* InPt2Si2 (C2/m, #12): DFT-HSE06 unit-cell volume 170.0 Å³, number of formula units Z 2
* KNiCl3 (R-3c): r2SCAN+U+rVV10 volume of the unit cell (hexagonal axes, Z = 6) 657.9 Å³
* NaTiVF6 (P1): r2SCAN+U unit cell volume 122.0 Å³, number of atoms in the cell 9, volume per atom 13.55 Å³
* CrVO4-type AlPO4: DFT-HSE06 unit-cell volume 232.4 Å³, number of formula units Z 4, volume per atom 9.684 Å³
* NiCO3 (R-3c, #167): DFT-PBE unit cell volume (hexagonal axes) 277.2 Å³, number of formula units Z 6
* Ag2SiTe3 (Imm2): MS-B86bl cell volume V (12 atoms) 363.4 Å³
* Mg2NiCu (Fm-3m, #225): SCAN+rVV10 unit cell volume 224.5 Å³, number of formula units Z 4
* NiBe3 (I4/mmm, #139): DFT-r2SCAN volume of the unit cell 66.80 Å³, number of formula units Z 2
* LiCaLuF6 (P3, #143): WC unit cell volume 100.2 Å³, number of formula units Z 1
* FrKAu2Te2 (P-3m1): MS-B86bl cell volume V (Z = 1) 215.1 Å³
* Cd4MgHgSe5Te (Cm, #8): DFT-PBEsol conventional cell volume 694.4 Å³, number of atoms in the cell 24
* CaMgAsH (P4/nmm): DFT-r2SCAN cell volume 147.2 Å³, number of atoms in the cell 8